DFT results

ordered Sr0.5Ca0.5F2 (R-3m) by r2SCAN -> electron mass m* in the basal (ab) plane 0.55 m_0, electron m* (∥ c) 0.56 m_0
C7H10O5 (P2_1) by r2SCAN+rVV10 -> mean net atomic charge of C from Bader analysis 0.59 e, mean net atomic charge of H from Bader analysis 0.18 e, mean net atomic charge of O from Bader analysis -1.17 e
ThIr2Zn2 (P4/mmm) by r2SCAN -> ε″ (interband, 3 eV) 14, ε″ (interband, 5 eV) 8.5
V2Te2O9 (Fdd2), (110) surface, ending in O over O, O, Te, VO, TeO, VO3 and 2 O by r2SCAN -> filled surface-state level above Ev 0.64 eV, tensile surface stress τ averaged over in-plane directions 0.3 N/m
ZrRhIrAl (F-43m) by r2SCAN -> V/N 15.8 A^3/atom
SrBe(OH)4 (I4_1/acd) by r2SCAN -> principal component of the electric field gradient at the beryllium site -0.122 ×10²¹ V/m², asymmetry parameter of the electric field gradient at Be 0.97, absolute value of the nuclear quadrupole coupling constant of beryllium 0.157 MHz, highest nuclear quadrupole resonance frequency of beryllium 0.090 MHz
BiGaTe (Cm), Va_Te center, site 2a at 0.78 0 0.21 by r2SCAN+rVV10 with HSE06 band edges -> (2+/0) defect level above the top of the valence band 0.08 eV, (2+/0) defect level below the bottom of the conduction band 1.42 eV, (0/−) defect level above the top of the valence band 0.84 eV, (0/−) defect level below the bottom of the conduction band 0.66 eV, (−/2−) defect level above the top of the valence band 1.19 eV, (−/2−) defect level below the bottom of the conduction band 0.30 eV
ScNi2Zn3 (P6/mmm) by r2SCAN -> width of the hyperbolic frequency range 0.00 eV, average interband ε₂ between 800 and 2500 nm 23